Computed values

Task: estimate the DFT (r2SCAN) result for the (010) surface of Pt2B (Fddd) (8.6 Å film).
Answer: work function 5.39 eV

Q: What does DFT (r2SCAN) give for the (11-22) surface of MoFe2 Laves phase (P63/mmc)?
A: The work function is 4.34 eV.

Q: What does DFT (r2SCAN) give for a (0001)-oriented surface of hexagonal ZrRhSn (P6̄2c) (Zr₃Rh termination above Rh)?
A: The work function is 3.60 eV.

Task: estimate the DFT (r2SCAN) result for a (101̄4)-oriented surface of μ-Nb₆Fe₇ (R3̄m).
Answer: work function 3.93 eV

Q: What does DFT (r2SCAN) give for a (001)-oriented surface of D022 TaPd₃?
A: The work function is 4.25 eV.

Task: estimate the DFT (r2SCAN) result for the (132) surface of Ta3W2Os (Cmmm).
Answer: work function 4.79 eV

Q: What does DFT (r2SCAN) give for a (110)-oriented surface of tetragonal PrMn₄Al₈ (I4/mmm) (PrMn₂ termination above 2 Al)?
A: The work function is 3.45 eV.

Task: estimate the DFT (r2SCAN) result for a (101̄1)-oriented surface of hexagonal Al₇C₃N₃ (P6₃mc) (C termination above Al and AlC).
Answer: work function 4.40 eV

Task: estimate the rVV10 result for a sheet of Ag2BrCl3 (Pm) (3 layers) (remark: doubtful).
Answer: work function 7.00 eV

Task: estimate the DFT (r2SCAN) result for the (100) surface of SrRuPF (P4/nmm) (6.0 Å film).
Answer: work function 3.53 eV

Q: What does DFT (PBEsol) give for a (101̄0)-oriented surface of hexagonal ZrCoGa (P6̄2m) (slab thickness = 13.9 Å)?
A: The work function is 4.12 eV.

Task: estimate the DFT (r2SCAN) result for a (100)-oriented surface of orthorhombic Tm₂Pt (Pnma) (half a plane of Tm termination above Tm and Pt).
Answer: work function 2.83 eV

Q: What does DFT (r2SCAN) give for a (201)-oriented surface of orthorhombic Sc₄Te₃Se (Cmmm)?
A: The work function is 3.05 eV.

Task: estimate the DFT (r2SCAN) result for a (201)-oriented surface of monoclinic Sc₄ZrO (C2/c).
Answer: work function 3.13 eV

Task: estimate the DFT (r2SCAN) result for the (010) surface of ScAsTe (Pnma) (3.9 Å film).
Answer: work function 4.87 eV

Task: estimate the DFT (r2SCAN) result for the (110) surface of Ni10Pd6B (Im-3m).
Answer: work function 4.66 eV